First-principles data

Os2Sr3O10 (No. 12), Os-189 Mossbauer data; r2SCAN; Os Mössbauer isomer shift with respect to the ¹⁸⁹Ir source -2.05 mm/s
OsPr3O7 (No. 63), Os-189 Mossbauer data; r2SCAN; Os Mössbauer isomer shift with respect to the ¹⁸⁹Ir source 0.00 mm/s